{"compound": "orthorhombic Mn3Ga2Al", "space_group": "Cmmm", "method": "DFT (r2SCAN)", "largest atomic moment [μB]": 3.38, "magnetisation [T]": 0.00, "size of the spin polarisation at Fermi level [%]": 0.00, "lead of parallel spins over the best other order [meV per magnetic atom]": -61}